Calculated properties

crystal, symmetry, method, bulk modulus [GPa]
Ba5SrSb4, No. 12, r2SCAN+rVV10, 27